Task: estimate the r2SCAN meta-GGA result for Cu<sub>2</sub>VO<sub>5</sub> [C2/m].
Answer: volume of the conventional unit cell 392.6 Å³ and number of formula units Z 4

Task: estimate the PET-OMAD-S (machine-learned potential) result for ordered BaHf<sub>0.5</sub>Zr<sub>0.5</sub>S<sub>3</sub> [P2<sub>1</sub>/c].
Answer: volume of the conventional unit cell 482.6 Å³ and number of atoms in the cell 20

Task: estimate the r2SCAN+SOC result for barium zirconium trisulfide [C2/m].
Answer: volume of the conventional unit cell (20 atoms) 523.2 Å³ and volume per atom 26.16 Å³

Q: What does TPSS give for LiAu<sub>2</sub> [Cmmm]?
A: The volume of the conventional unit cell (Z = 2) is 104.3 Å³.

Task: estimate the HSE06 hybrid DFT result for ZnPbHgSnS<sub>4</sub> [Pmm2].
Answer: volume of the conventional unit cell 183.0 Å³ and number of atoms in the cell 8

Q: What does r2SCAN+rVV10 give for La<sub>2</sub>HgSb<sub>4</sub> [P-4m2]?
A: The volume of the conventional unit cell is 209.0 Å³ and the number of formula units Z is 1.

Q: What does DFT-LDA give for scandium(III) chloride [R-3]?
A: The volume of the conventional unit cell (hexagonal axes, 24 atoms) is 557.2 Å³ and the volume per atom is 23.22 Å³.

Task: estimate the r2SCAN meta-GGA result for PdPt<sub>2</sub>BiTe [P2<sub>1</sub>/m].
Answer: volume of the conventional unit cell (10 atoms) 216.1 Å³

Task: estimate the r2SCAN meta-GGA result for AlF3 [Fd-3m].
Answer: volume of the conventional unit cell 894.1 Å³ and number of formula units Z 16

Task: estimate the r2SCAN meta-GGA result for Ca<sub>7</sub>Ge<sub>6</sub> [Pnma].
Answer: volume of the conventional unit cell 1332 Å³, number of formula units Z 4 and volume per atom 25.61 Å³

Task: estimate the DFT (PBE) result for CeAsS [P4/nmm].
Answer: volume of the conventional unit cell 131.6 Å³, number of formula units Z 2 and volume per atom 21.93 Å³

Task: estimate the optB88-vdW result for monoclinic Cu<sub>2</sub>SiS<sub>3</sub> [Cc].
Answer: volume of the conventional unit cell 429.3 Å³ and number of atoms in the cell 24

Q: What does PBEsol+D3(BJ)-ATM+SOC give for IrSF [P3m1]?
A: The volume of the conventional unit cell is 44.29 Å³ and the number of formula units Z is 1.

Q: What does DFT (PBE) give for Sr<sub>4</sub>PdPb [Pmn2<sub>1</sub>]?
A: The volume of the conventional unit cell (Z = 2) is 447.3 Å³ and the volume per atom is 37.28 Å³.

Task: estimate the EAM (force field) result for TiWPtCu [P4mm] (remark: doubtful: it relaxed to a cell whose proportions differ from the given one's by over 8%).
Answer: volume of the conventional unit cell 60.06 Å³ and number of formula units Z 1

Task: estimate the DFT (PBEsol) result for Au2InBi3 [P4/mmm].
Answer: volume of the conventional unit cell 149.5 Å³ and number of formula units Z 1